First-principles data

Compound, Symmetry, System, Functional, Result
BaIn6, "Cmmm, orthorhombic", "wavelength: 633, thickness: 10", "PBEsol, from the optical spectrum", plasma energy of the free electrons 5.48 eV
TaNb5Mo6Al4, "C2, monoclinic", -, SevenNet-l3i5 (machine-learned potential), lowest optical phonon at the zone centre (negative if imaginary) 73.99 cm⁻¹